DFT results

| crystal | symmetry | functional | result |
|---|---|---|---|
| Mg2HgSe3 | Imm2 | MACE-MPA-0 (machine-learned potential) | unit cell volume 340.8 Å³; number of formula units Z 2; volume per atom 28.40 Å³ |
| Pd12Cu6Sb | R-3 | r2SCAN+rVV10 | unit-cell volume (hexagonal axes, Z = 3) 798.6 Å³; volume per atom 14.01 Å³ |